- Ni2TiSi2 [#127]: r²SCAN unit cell volume 120.5 Å³, number of formula units Z 2
- CdHfBi [Fmmm]: PET-OMat-S (machine-learned potential) unit cell volume 611.3 Å³, number of atoms in the cell 24, volume per atom 25.47 Å³
- Zn3MgSSe3 [#6]: r²SCAN unit cell volume 363.5 Å³, number of atoms in the cell 16
- B4PAsSb2 [#8]: GGA-PBEsol unit cell volume 241.0 Å³, number of formula units Z 2, volume per atom 15.06 Å³
- V6BaCs4O18 [#161]: r2SCAN+U unit cell volume (hexagonal axes, Z = 6) 3376 Å³
- Mn2WGe [#123]: GGA-PBEsol unit cell volume (Z = 1) 49.66 Å³
- HfTeO5 [#62]: SevenNet-l3i5 (machine-learned potential) unit cell volume (Z = 4) 539.4 Å³
- Al4RuNi2 [#160]: r²SCAN unit cell volume (hexagonal axes) 282.5 Å³, number of formula units Z 3
- TlPd2Se3 [P-3m1]: r²SCAN unit cell volume 283.6 Å³, number of atoms in the cell 12
- La3As2Cl [#71]: r²SCAN unit cell volume (Z = 2) 343.2 Å³
- KNa4GeAs3 [Pnma]: r2SCAN+rVV10 unit cell volume (36 atoms) 927.7 Å³
- Hf2S3Te [#156]: rev-vdW-DF2 unit cell volume 144.8 Å³, number of formula units Z 1, volume per atom 24.14 Å³
- TlNaS [#62]: GGA-PBEsol unit cell volume 288.0 Å³, number of atoms in the cell 12
- Ca2K3F7 [#139]: r2SCAN+rVV10 unit cell volume (24 atoms) 421.7 Å³
- TcMoUSb [#216]: GGA-PBE unit cell volume 299.0 Å³, number of formula units Z 4
- Ga3N2O2F11 [#2]: r2SCAN+rVV10 unit cell volume 221.6 Å³, number of formula units Z 1
- Sc3SiS2 [#71]: r²SCAN unit cell volume 224.4 Å³, number of formula units Z 2
- Mg2YCSb [P4/mmm]: LDA unit cell volume 93.08 Å³, number of atoms in the cell 5, volume per atom 18.62 Å³
- ordered Cd0.5Zn0.5Se [#160]: PET-OMAD-S (machine-learned potential) unit cell volume (hexagonal axes, 12 atoms) 302.3 Å³, volume per atom 25.19 Å³
- AlB2N3 [#115]: r²SCAN unit cell volume (Z = 2) 87.17 Å³
- PrRbTe4 [#125]: r²SCAN unit cell volume (Z = 2) 452.4 Å³
- IrPt2RbSe6 [#12]: r2SCAN+rVV10 unit cell volume (40 atoms) 973.6 Å³
- Ca2AgSi2 [C2/m]: GGA-PBEsol unit cell volume 426.0 Å³, number of formula units Z 4
- RbCaAt3 [P63/mmc]: GGA-PBEsol unit cell volume (Z = 2) 469.6 Å³
- K4WO5 [I4]: HSE unit cell volume (Z = 2) 361.9 Å³
- Al4CuRu [#97]: r²SCAN unit cell volume 181.9 Å³, number of atoms in the cell 12
- KLaZr2O6 [Pmm2]: GGA-PBE unit cell volume (10 atoms) 145.0 Å³, volume per atom 14.50 Å³
- Mg3ZnO4 [P2/c]: r²SCAN unit cell volume (16 atoms) 150.4 Å³, volume per atom 9.400 Å³
- BiSnCuIn [#156]: r²SCAN unit cell volume 100.5 Å³, number of formula units Z 1
- MoSiC2 [P3m1]: PET-OMAD-S (machine-learned potential) unit cell volume 91.47 Å³, number of formula units Z 2
- IrB [Cmcm]: r²SCAN unit cell volume 83.11 Å³, number of formula units Z 4
- AgLa2Sb2O [#12]: SevenNet-0 (machine-learned potential) unit cell volume 632.3 Å³, number of formula units Z 4